First-principles data

compound, space group, theory, max. polar LO freq. [cm-1]
Se2 Zr1, P2₁/m, r2SCAN meta-GGA, 261
La6ZnGe2S14, P3, r2SCAN meta-GGA, 436
Ga2 Mg1 O6 Te1, C2/c, r2SCAN meta-GGA, 792
K2UF6, P-62m, r2SCAN+U and HSE06, 446